DFT results

r2SCAN+rVV10 gives ScSbTe (space group No. 62) a magnetization M of 0.00 μ_B/atom.